Computed values

According to r2SCAN with HSE06 band edges, a Zr substitutional on Dy in double perovskite NbDySr2O6 (growth conditions most conducive to defect formation) (remark: further charges may be stable) has a formation energy with Fermi level at valence band top (charge +1) of -4.15 eV and a formation energy with Fermi level at valence band top (charge 0) of 0.19 eV. According to r2SCAN with HSE06 band edges, P vacancy in MgBeSn2P4 (space group I-4) (in the growth that favours it most) has a formation energy with Fermi level at valence band top (charge +1) of 1.01 eV, a formation energy with Fermi level at valence band top (charge 0) of 1.56 eV and a formation energy with Fermi level at valence band top (charge -1) of 2.52 eV.